KSbO3 (Fd-3m)
functional: r2SCAN+rVV10
net magnetic moment: 0.00 μB per formula unit

RuCo2Cu2Al5 (Amm2)
functional: optB88-vdW
total magnetic moment: 0.38 μB per formula unit

rutile-type CoF2
functional: rVV10
remark: in its own antiferromagnetic order
net moment: 0.00 μB/formula unit

Mn7O12 (C2/m)
functional: DFT (r2SCAN)
magnetic moment: 5.00 μB per formula unit

CdPd7Se16O40 (P-1)
functional: HSE06+D3
net moment: 0.00 μB/formula unit

FeNiB2 (Amm2)
functional: DFT (PBE)
remark: other calculations of this phase find no net moment
total magnetization: 0.77 μB per formula unit

Ni3BSi (I4/mcm)
functional: DFT (PBE)
total magnetic moment: 0.00 μB/formula unit

AcNiGe3 (I4mm)
functional: DFT (PBEsol)
net magnetic moment: 0.00 μB/formula unit

MoF3 (I4/mmm)
functional: DFT (r2SCAN)
net moment per formula unit: 0.00 μB

tolbachite (CuCl2)
functional: DFT (PBE)
remark: in its own antiferromagnetic order
magnetic moment: 0.00 μB per formula unit

AgBr (P-421m)
functional: DFT (r2SCAN)
net magnetic moment: 0.00 μB/formula unit

Fe2Co3Ni3 (Pmmm)
functional: DFT (LDA)
remark: another spin order may be lower
magnetic moment per formula unit: 11.65 μB